First-principles data

r²SCAN predicts that the (2 1 1) surface plane of Ca₃Ni₄Ga₄ (I4̄3m, #217) (Ca (out of CaNiGa) termination above Ga) has a WF of 3.05 eV.

r²SCAN predicts that the (0 0 1) surface plane of HfNiPtCu (I4̄m2, #119) (NiPt termination above HfCu) has a WF of 4.60 eV.

r²SCAN predicts that the (131) surface of Hf6C5 (C2/m) (ending in Hf6C5 over Hf6C5) has a WF of 3.54 eV.

HISS+SOC predicts that the (1 1 0) surface plane of La₃Zn₂Al (P4/mmm, #123) (5.2 Å thick film) (remark: doubtful) has a WF of 2.80 eV.